We ran GGA-PBEsol on Al3Ru4Ta [P4/mmm, tetragonal] and found that its volume of the conventional unit cell is 110.1 Å³ and its number of atoms in the cell is 8.

We ran r²SCAN+rVV10 on MgYLa2SiN5 [P-1, triclinic] and found that its volume of the conventional unit cell (20 atoms) is 276.0 Å³.

When PdSiTe [F-43m, cubic] is calculated with SevenNet-l3i5 (machine-learned potential), the volume of the conventional unit cell is 264.8 Å³ and the number of atoms in the cell is 12.

When Rh3Sb2 [P-6m2] is calculated with r²SCAN, the volume of the conventional unit cell (Z = 2) is 192.8 Å³.

We ran LDA on IrAgRb2F6 [Fm-3m, cubic] and found that its volume of the conventional unit cell is 621.6 Å³ and its number of atoms in the cell is 40.

When CeAsO4 [I41/a] is calculated with GGA-PBEsol, the volume of the conventional unit cell (24 atoms) is 305.2 Å³.

We ran HSE12s on Zn7S2Se3Te2 [R3m] and found that its volume of the conventional unit cell (hexagonal axes) is 1002 Å³, its number of atoms in the cell is 42 and its volume per atom is 23.85 Å³.

When Al2GeSiO7 [Cm] is calculated with GGA-PBE, the volume of the conventional unit cell (Z = 2) is 237.2 Å³ and the volume per atom is 10.78 Å³.

When PrRuSi [P4/nmm] is calculated with r²SCAN, the volume of the conventional unit cell is 125.7 Å³, the number of atoms in the cell is 6 and the volume per atom is 20.95 Å³.

We ran optB86b-vdW on Cs2HgCl4 [Pnma] and found that its volume of the conventional unit cell is 970.5 Å³ and its number of formula units Z is 4.

When CdSc2 [Cmcm, orthorhombic] is calculated with vdW-DF-cx, the volume of the conventional unit cell (Z = 4) is 261.8 Å³.

We ran optB88-vdW on Ta3ZrC4 [Pm-3m, cubic] and found that its volume of the conventional unit cell (8 atoms) is 92.79 Å³.

When Ni5Mn2Ge [P4/mmm, tetragonal] is calculated with r²SCAN, the volume of the conventional unit cell is 93.28 Å³ and the number of formula units Z is 1.

We ran r²SCAN on PbSr6GeO2 [Cmcm, orthorhombic] and found that its volume of the conventional unit cell (40 atoms) is 1066 Å³.

When ZrCl4 [P2/c] is calculated with LDA, the volume of the conventional unit cell (Z = 2) is 235.4 Å³ and the volume per atom is 23.54 Å³.

We ran r²SCAN on Li4RuO4 [C2/m] and found that its volume of the conventional unit cell is 184.5 Å³ and its number of atoms in the cell is 18.